Computed values

compound, space group, theory, remark, result
Al6S7, P21/m, PBEsol, -, cell volume V 462.4 Å³; number of atoms in the cell 26
orthorhombic WK₃AsSe₃, Pnma, r²SCAN, -, unit cell volume 1032 Å³; number of atoms in the cell 32
cubic Cu₂RhPt, Fm-3m, PBEsol, -, volume of the unit cell (16 atoms) 206.0 Å³
trigonal TaSi₃C₂Ge₂, P3m1, GFN1-xTB (tight binding), -, unit-cell volume (Z = 1) 122.8 Å³; volume per atom 15.35 Å³
trigonal CuPtLaCa, P3m1, vdW-DF-C09, -, unit cell volume (Z = 1) 96.79 Å³
CuNiHfO4, P2/c, r2SCAN+U, -, volume of the conventional unit cell 756.0 Å³; number of atoms in the cell 70; volume per atom 10.80 Å³
orthorhombic ordered Ba₀.₇₅Sr₀.₂₅O, Cmmm, PBEsol, -, cell volume 315.4 Å³; number of atoms in the cell 16
monoclinic Cd₅Te₄Cl₂, C2/c, r2SCAN+rVV10, -, volume of the conventional unit cell (44 atoms) 1396 Å³
Y3CTe, Cmcm, r²SCAN, -, conventional cell volume 471.2 Å³; number of formula units Z 4
orthorhombic WLa₂O₆, Ccce, PBE, -, unit cell volume (36 atoms) 551.5 Å³; volume per atom 15.32 Å³
tetragonal ordered Ba₀.₅Sr₀.₅CN₂, P4/nbm, r²SCAN, -, volume of the conventional unit cell 241.8 Å³; number of atoms in the cell 16
tetragonal Ga₅PdTh, P4/mmm, r²SCAN, -, unit-cell volume (7 atoms) 136.6 Å³; volume per atom 19.52 Å³
tetragonal AgRb₅O₂Te, P4/mmm, r2SCAN+D4, -, unit cell volume 304.2 Å³; number of atoms in the cell 9; volume per atom 33.80 Å³
Au6ZnIn, P4/mmm, r²SCAN, -, unit cell volume 140.4 Å³; number of atoms in the cell 8
tetragonal WLiNaO₄, I-4, PBEsol+U, -, conventional cell volume (Z = 2) 225.5 Å³
tetragonal CaNa₂Br₄, I4/mmm, HSE06, -, unit cell volume (14 atoms) 490.5 Å³
orthorhombic SnAg, Cmcm, PET-OMAD-S (machine-learned potential), doubtful: it relaxed to a cell whose proportions differ from the given one's by over 8%, cell volume V 168.1 Å³; number of formula units Z 4
orthorhombic Pt₃CoRu₂V₂, Fmmm, PBEsol, -, cell volume V 427.0 Å³; number of formula units Z 4; volume per atom 13.34 Å³
Zn2SSe, P-4m2, PET-OMAD-S (machine-learned potential), -, unit cell volume (4 atoms) 82.96 Å³
orthorhombic Ag₄LiNaCl₆, Cmmm, MS-PBEl, -, unit cell volume 527.1 Å³; number of formula units Z 2
HfTiNbSn, P4mm, PBEsol, -, unit cell volume 75.60 Å³; number of formula units Z 1; volume per atom 18.90 Å³
Hf3NbN4, C2/c, PET-OMat-S (machine-learned potential), -, unit cell volume 368.8 Å³; number of atoms in the cell 32; volume per atom 11.53 Å³
rhombohedral Pb₂ZnCuO₆, R3, PBEsol, -, "unit-cell volume (hexagonal axes, Z = 3) 365.3 Å³"
rhombohedral Ta₃In₂CoBa₆O₁₈, R-3m, r2SCAN+rVV10, -, "volume of the conventional unit cell (hexagonal axes, 90 atoms) 1279 Å³"